Within r2SCAN meta-GGA, Mg2CoN2 (C2/m) is found to have a net magnetic moment μ of 0.00 μB/atom.
SnSiO4 (I-4) was studied in r2SCAN meta-GGA, where its net magnetic moment μ equals 0.00 μB/atom.
Cu2CdGeSeS3 (Cm) was studied in r2SCAN meta-GGA, where its net magnetic moment μ equals 0.00 μB/atom.
Within r2SCAN meta-GGA, AgRuO4 (I-4) is found to have a net magnetic moment μ of 0.17 μB/atom.